LaCF (C2/m, #12)
functional: DFT-r2SCAN
free-carrier plasma energy without interband screening: 3.79 eV
smallest eigenvalue of the unscreened plasma frequency tensor: 0.79 eV
lowest plasmon frequency: 2.54 eV
width of the transparent region above the plasmon frequency: 0.00 eV
solar absorptivity of the opaque material: 57 %
visible light transmission (VLT) through a 10 nm film: 77 %

Zn₂Ga (Fd3̄m, #227)
functional: DFT-r2SCAN
free-carrier plasma energy without interband screening: 10.31 eV
lowest plasmon frequency: 12.81 eV
LSPR quality factor −ε′/ε″ (λ = 633 nm): 2.4
solar absorptivity of the opaque material: 9 %
visible light transmission (VLT) through a 10 nm film: 11 %
average interband dielectric loss factor ε″ over the 800–2500 nm band: 82